Sc-Cu-Sn compound ScCu₅Sn₂ (P4/mmm)
functional: HSE06
theoretical band gap E_g: 0.00 eV